Compound  Symmetry  Case  Theory  Remark  Result
ScAl3N4  Amm2  -  r2SCAN+rVV10  -  shear modulus 87 GPa; Young's modulus 227 GPa
orthorhombic InSr2As2  Cmc21  -  r2SCAN+rVV10  -  band centre from the Fermi level (filled shells, As 4p) -2.66 eV
monoclinic Sc2GeO5  C2/c  gap: HSE06, wavelength: 365, pitch: 164, height: 372  r2SCAN with the gap of HSE06, with independent particles  -  film's refractive index n at 365 nm 1.93; film's extinction coefficient k at 365 nm 0.00
MnCN2  R-3m  at 300 K  r2SCAN meta-GGA  -  frequency below which heat is carried in 100 nm grains (50%) 116 cm-1; frequency below which heat is carried in 100 nm grains (90%) 245 cm-1
tetragonal NiMg3  P42/mnm  -  r2SCAN meta-GGA  -  nearest neighbours (Ni–Ni) 2.39 Å; nearest neighbours (Mg–Ni) 2.62 Å
amorphous Zr0.7Y0.3O1.85 in contact with GaN  -  -  dielectric-dependent PBE0  a learned potential made the glass  calculated insulator gap 5.777 eV
orthorhombic SnPb2O4  Pbam  -  r2SCAN+rVV10  -  calculated band gap 2.67 eV
orthorhombic Hf4CO  Cmmm  -  MS-B86bl  -  density of states within about 0.4 eV of the Fermi level 0.450 states/eV per atom
NaLi4Mg4Zn6Al5Te20  I-4  -  r2SCAN meta-GGA  -  formation energy -0.79 eV per atom
monoclinic Ag3P11  Cm  -  r2SCAN meta-GGA  -  Frohlich mass (hole) 0.39 m_e; Frohlich mass (electron) 0.56 m_e
rhombohedral VRb4Br6  R-3c  -  r2SCAN+U+rVV10  -  mean spins with what they induce (V) 3 μB
trigonal HgMgSe2  P3m1  vacant Mg site, under the most favorable growth conditions for the defect  r2SCAN+rVV10 with HSE06 band edges  -  formation energy with Fermi level at valence band top (charge +4) 2.03 eV; formation energy with Fermi level at valence band top (charge +3) 1.50 eV; formation energy with Fermi level at valence band top (charge +2) 1.05 eV; formation energy with Fermi level at valence band top (charge +1) 1.72 eV; formation energy with Fermi level at valence band top (charge 0) 2.13 eV; formation energy with Fermi level at valence band top (charge -1) 2.21 eV
Li2Tl  Cmcm  -  r2SCAN meta-GGA  -  interband ε2 (3 eV) 13; interband ε2 (5 eV) 3.2
Sc2SnGe  P21/m  -  r2SCAN meta-GGA  -  absorption of a small sphere in water (400 to 700 nm) 13 μm²/μm³; absorption of a small sphere in water (700 to 1350 nm) 7.3 μm²/μm³
RbCaSb  P4/nmm  -  r2SCAN+rVV10  -  formation energy -0.99 eV per atom
tetragonal Al7Sr2Si  P-4m2  -  r2SCAN meta-GGA  -  bulk modulus 58 GPa
chalcopyrite GaCuSe2  -  free carriers (electrons)  r2SCAN+SOC  The undoped crystal's own electrons and holes change the coefficient by 10 μV/K or more up to 10¹⁸ per cm³ at 900 K, and the second set's often at heavier doping and lower temperature too. Those values hang on the gap, and on giving electrons and holes the same relaxation time. r2SCAN usually makes a gap too narrow. HSE06 gives these bands a gap of 1.30 eV  highest power factor over relaxation time (300 K) 1.1 ×10¹⁰ W/(m K² s); highest power factor over relaxation time (600 K) 2.9 ×10¹⁰ W/(m K² s); highest power factor over relaxation time (900 K) 5.6 ×10¹⁰ W/(m K² s)
trigonal Y2CF2  P-3m1  -  r2SCAN meta-GGA  -  mean electron effective mass 0.59 electron masses
kesterite ZnAg2SiSe4  -  -  DFT (PBEsol)  -  mean electron effective mass 0.09 electron masses
wurtzite BeTe  P63mc  (21-30) surface  r2SCAN+rVV10  -  surface energy 0.55 J/m²
tetragonal GaBa2O3F  P4/nmm  -  r2SCAN shifted to the HSE06 gap  -  refractive index at 589 nm (across c) 1.91; refractive index at 589 nm (along c) 1.88
tetragonal RhFeLaP2  I-4m2  -  r2SCAN meta-GGA  -  field gradient Vzz (La) -2.37 ×10²¹ V/m²; field gradient's asymmetry (La) 0.11; quadrupole coupling size (La) 11.8 MHz; highest NQR line (La) 2.53 MHz; field gradient Vzz (Fe) 4.21 ×10²¹ V/m²; field gradient's asymmetry (Fe) 0.10
t-AlF3  -  -  r2SCAN meta-GGA  -  vibrational free energy (50 K) 71 meV/atom; vibrational free energy (100 K) 70 meV/atom; vibrational free energy (200 K) 63 meV/atom; vibrational free energy (298 K) 48 meV/atom; vibrational free energy (600 K) -31 meV/atom; vibrational free energy (1000 K) -191 meV/atom
trigonal MnHgTeO6  P312  -  r2SCAN+U shifted to the HSE06 gap  -  onset of direct absorption at 1 per μm 3.42 eV; calculated onset above band gap 0.65 eV; onset of direct absorption at 10 per μm 3.67 eV; direct absorption at 589 nm 0.00 per μm; efficiency of an ideal solar cell 0.5 μm thick by direct absorption 1.2 %
Y2FeIr3P4  P-4m2  -  r2SCAN meta-GGA  -  density 9.71 g/cm³
PdAl2  Fm-3m  -  r2SCAN meta-GGA  -  energy of the cheapest swap of two unlike atoms 2.19 eV
CrMn2Zn  Fm-3m  -  r2SCAN meta-GGA  -  colour CIELAB (L*) 68; colour CIELAB (a*) -7; colour CIELAB (b*) -6; colour CIELAB (C*) 9
monoclinic P2N6H10S  P21/c  vacant H site, site multiplicity 4, Wyckoff letter e, coordinates 0.47 0.23 0.7  r2SCAN+rVV10 with HSE06 band edges  further charges may be stable  zero phonon line (electron capture at charge 0) 4.27 eV; relaxation energy (electron capture at charge 0) 1.31 eV; mean phonon energy (electron capture at charge 0) 101 meV; lower bound on the Huang Rhys factor (electron capture at charge 0) 12.9; classical barrier to nonradiative capture (electron capture at charge 0) 1.68 eV; emission peak if radiative (electron capture at charge 0) 2.96 eV
Ca4Pd4Si3  C2/c  -  DFT (PBEsol)  -  plasma energy 2.6 eV; root mean square Fermi speed 0.35 ×10⁶ m/s; states of both spins at Fermi level 0.41 per eV per atom; electron phonon coupling lambda 0.37; transport electron phonon coupling 0.36; phonon energy below which half of the transport coupling lies 14 meV
orthorhombic Y4AsBiSb2  Cmmm  -3.6% (001) biaxial strain, out-of-plane dimension fixed  MACE-MPA-0 (machine-learned potential)  -  lowest optical phonon at the zone centre (negative if imaginary) 52.67 cm⁻¹
ZnTe/ZnSTe (87.5% Te) interface, strained to ZnTe (001)  -  -  HSE06+SOC  -  electron barrier from the first layer into the second -0.180 eV; hole barrier from the first layer into the second 0.025 eV; calculated first layer's gap 1.989 eV; calculated second layer's gap 1.834 eV
C12H10CuN2O6  Cc  -  r2SCAN+rVV10  -  elastic constant (C11) 22.3 GPa; elastic constant (C12) 16.5 GPa; elastic constant (C13) 18.7 GPa; elastic constant (C22) 38.2 GPa; elastic constant (C23) 10.2 GPa; elastic constant (C33) 100 GPa